First-principles data

CaLaPdCu (space group Amm2)
functional: SevenNet-0 (machine-learned potential)
wavenumber of the lowest-lying optical phonon at the Brillouin zone centre (negative if imaginary): 58.55 1/cm